[hybrid DFT (HSE06)] Cs2PbO3 [Cmcm]: total magnetic moment per formula unit = 0.00 μB
[hybrid DFT (HSE06)] LaO6Ra2Re [Fm-3m, No. 225]: magnetic moment = 0.00 μB/formula unit
[r2SCAN+rVV10] CrCs4FK4N9O5 [P1, No. 1]: total magnetic moment = 0.00 μB per formula unit
[DFT (r2SCAN)] H2KNa [R-3m, No. 166]: net moment per formula unit = 0.00 μB
[r2SCAN+rVV10] Ce2ClH2I3 [P3m1, No. 156]: total magnetic moment = 0.00 μB/formula unit
[DFT (r2SCAN)] N6RbSc2Ti3 [P3m1, No. 156]: total magnetic moment = 0.00 μB per formula unit
[DFT (r2SCAN)] monoclinic LaO4Ta: net magnetic moment = 0.00 μB per formula unit
[hybrid DFT (HSE06)] Cu3Fe [P4/mmm, No. 123]: magnetic moment per formula unit = 0.00 μB
[DFT (r2SCAN)] Be2FeH6 [Fm-3m, No. 225]: magnetic moment per formula unit = 0.00 μB
[r2SCAN+rVV10] ClCuHgS [Pmma, No. 51]: magnetic moment = 0.00 μB per formula unit
[DFT (r2SCAN)] AgB3Zr2 [R3m, No. 160]: magnetic moment per formula unit = 0.00 μB
[rSCAN] LaNdO3 [P3m1] (remark: other calculations of this phase find no net moment): total magnetic moment = 3.0 μB per formula unit
[DFT (r2SCAN)] CoFe2Ni8 [C2/m, No. 12]: total magnetic moment = 13.55 μB per formula unit
[r2SCAN+U] Nb-1212 (Cu2GdNbO8Sr2) [I4/mcm, No. 140]: magnetic moment per formula unit = 0.00 μB
[r2SCAN+D3] CaF2·5H2O [C2]: net magnetic moment = 0.00 μB/formula unit
[DFT (r2SCAN)] CoAl2O4 [Fd-3m] (remark: not the ground state): net magnetic moment = 3.00 μB per formula unit